Simulation summary

When GaNi<sub>3</sub>Sb [P-6m2, no. 187] is calculated with r2SCAN, the conventional cell volume is 69.25 Å³ and the number of formula units Z is 1.
We ran r2SCAN on AgInO<sub>6</sub>Sn<sub>2</sub> [I-42m, no. 121] and found that its conventional cell volume is 247.2 Å³ and its number of formula units Z is 2.
We ran PET-OMat-S (machine-learned potential) on PtV<sub>5</sub> [Cmmm, no. 65] and found that its conventional cell volume (Z = 2) is 164.3 Å³.
We ran r2SCAN on Ir<sub>3</sub>Ni<sub>3</sub>Ta<sub>2</sub> [Pmmm, no. 47] and found that its conventional cell volume is 108.3 Å³, its number of atoms in the cell is 8 and its volume per atom is 13.54 Å³.